Computed values

BaHg₂As₂ (P3̄m1) was studied in r²SCAN, where its unit cell volume equals 140.1 Å³ and its number of atoms in the cell equals 5.
Within r²SCAN, ordered Hf₀.₅Zr₀.₅O₂ (P2₁) is found to have a unit cell volume of 139.6 Å³ and a number of atoms in the cell of 12.
ZnGa₅TiN₇ (P1) was studied in r²SCAN, where its unit cell volume equals 161.7 Å³, its number of formula units Z equals 1 and its volume per atom equals 11.55 Å³.
Within r²SCAN, Pd6AgZn2 (Fmmm) is found to have a unit cell volume of 534.0 Å³ and a number of formula units Z of 4.
HfZr2TiSe8 (P-42m) was studied in GGA-PBE, where its unit cell volume (12 atoms) equals 283.3 Å³.
LaZrF₇ (P2₁/m) was studied in r2SCAN+rVV10, where its unit cell volume equals 231.7 Å³ and its number of atoms in the cell equals 18.
Ti₆GaAl₅ (C2/m) was studied in GGA-PBEsol, where its unit cell volume (Z = 2) equals 375.7 Å³.
Within r²SCAN, Cu₃Zn (Pmm2) is found to have a unit cell volume (Z = 1) of 47.63 Å³.